compound & functional & unit cell volume [Å³] & number of atoms in the cell \\
\hline
omega-phase titanium & revTPSS & 50.09 & 3 \\